First-principles data

Na$_{3}$OsN$_{3}$ [Cmcm] by DFT (r2SCAN) → nearest neighbours (Os–N) 1.75 Å, nearest neighbours (Na–N) 2.44 Å
Cs$_{2}$B$_{12}$Br$_{12}$ [R-3] by r2SCAN+rVV10 → nearest neighbours (B–B) 1.78 Å, nearest neighbours (B–Br) 1.95 Å, nearest neighbours (Cs–Br) 3.55 Å
TiNi$_{5}$Zn$_{4}$ [P4/mmm] by DFT (r2SCAN) → nearest neighbours (Ni–Zn) 2.48 Å, nearest neighbours (Ti–Ni) 2.60 Å
K$_{4}$Cu$_{3}$Cl$_{10}$ [I4/mmm] by DFT (r2SCAN) → nearest neighbours (Cu–Cl) 2.38 Å, nearest neighbours (K–Cl) 3.14 Å
ScNbB$_{4}$ [Immm] by DFT (r2SCAN) → nearest neighbours (B–B) 1.77 Å, nearest neighbours (Sc–B) 2.46 Å, nearest neighbours (Nb–B) 2.47 Å
C10H8N6 [P21] by r2SCAN+rVV10 → nearest neighbours (H–N) 1.06 Å, nearest neighbours (C–H) 1.08 Å, nearest neighbours (N–N) 1.29 Å, nearest neighbours (C–N) 1.32 Å, nearest neighbours (C–C) 1.36 Å
YZrCu [P4/nmm] by DFT (r2SCAN) → nearest neighbours (Y–Cu) 2.70 Å, nearest neighbours (Zr–Cu) 2.71 Å
monoclinic double perovskite Lu$_{2}$NiMnO$_{6}$ by r2SCAN+U → nearest neighbours (Mn–O) 1.90 Å, nearest neighbours (Ni–O) 2.03 Å, nearest neighbours (Lu–O) 2.18 Å
C$_{19}$H$_{16}$N$_{2}$O$_{2}$ [P-1] by r2SCAN+rVV10 → nearest neighbours (C–H) 1.08 Å, nearest neighbours (C–O) 1.21 Å, nearest neighbours (N–N) 1.32 Å, nearest neighbours (C–N) 1.34 Å, nearest neighbours (C–C) 1.38 Å
YPdGa [Pnma] by DFT (r2SCAN) → nearest neighbours (Pd–Ga) 2.58 Å, nearest neighbours (Y–Pd) 2.93 Å
Na$_{3}$H$_{2}$F [C2/c] by DFT (r2SCAN) → nearest neighbours (Na–F) 2.32 Å, nearest neighbours (Na–H) 2.35 Å
SrTiV2O8 [C2/m] by DFT (r2SCAN) → nearest neighbours (V–O) 1.65 Å, nearest neighbours (Ti–O) 1.92 Å, nearest neighbours (Sr–O) 2.56 Å